compound	symmetry	system	theory	remark	result	measured
NH4VO2(HPO4)	Pca21	-	r²SCAN+rVV10	-	B_0 38 GPa	-
orthorhombic CaCl2	Pnnm	-	r²SCAN+rVV10 shifted to the HSE06 gap	-	n_a(589 nm) 1.67; RI at 589 nm (along b) 1.67; n (E ∥ c, λ = 589 nm) 1.70	refractive index = 1.52 (at 589 nm, 298 K), refractive index = 1.605 (hydrophilite, at 589 nm)
C14H14BrNO4	P21	-	r²SCAN+rVV10	-	energy above the convex hull 328 meV per atom; atomisation energy per atom 4.83 eV/atom; ρ_calc 1.68 g/cc	-
Mg2AlSi	P21/m	-	r²SCAN	-	L* 84; a* coordinate in CIELAB color space -1; CIELAB b* -2; C* (CIELAB color) 2	-
K2NiF4-type Ca₂SiO₄	-	-1% biaxial strain in the (100) plane	rigid-ion Morse (force field)	-	min. optical phonon freq. at Γ (imag. as negative) 186.5 1/cm	-
cubic LaMg₂(111)/tetragonal MgAs₄(100) stack	-	-	r²SCAN+rVV10	this method failed a lab check: work of separation	interfacial work of separation 1.93 J m⁻²	-
Cs2NbBr4F2	C2/m	-	r²SCAN+rVV10	-	formation energy per atom -2.2 eV/atom	-
intermetallic Ta₅Mo₄Zn	P4/mmm	-	r²SCAN	-	cell volume per atom 16 A^3/atom	-